Calculated properties

The (0 2 1) surface of yttrium scandium selenide (YScSe₃) in Cmcm, no. 63 was studied in r2SCAN+rVV10, where its surface energy per unit area equals 0.71 J m⁻².

The (21-34) surface of Sc3GaO6 in R-3 was studied in r²SCAN, where its surface energy per unit area equals 1.44 J m⁻².